DFT results

r2SCAN+rVV10 gives TcCl3 (space group C2/m) a unit cell volume (Z = 4) of 341.0 Å³.
r2SCAN+rVV10 predicts that NiAs-type chromium(II) selenide (space group P6_3/mmc) has a cell volume (4 atoms) of 76.00 Å³ and a volume per atom of 19.00 Å³.
PBEsol gives NbMnIrNi intermetallic (space group Pmm2) a unit cell volume of 53.89 Å³ and a number of formula units Z of 1.
r2SCAN+rVV10 gives BaIrAl3 intermetallic (space group Imma) a volume of the conventional unit cell (Z = 4) of 441.2 Å³.
PET-MAD-S 1.6 (machine-learned potential) predicts that In7Pb5 intermetallic (space group Pmm2) has a unit-cell volume of 340.4 Å³ and a number of formula units Z of 1.
PBEsol gives cesium silver cadmium telluride (CsAgCdTe2) (space group I-4m2) a volume of the unit cell of 322.5 Å³, a number of formula units Z of 2 and a volume per atom of 32.25 Å³.
r2SCAN+rVV10 gives Pb2OICl (space group Cmme) a volume of the conventional unit cell of 538.2 Å³ and a number of formula units Z of 4.
r²SCAN predicts that V3P (space group I-4) has a volume of the conventional unit cell (Z = 8) of 407.3 Å³.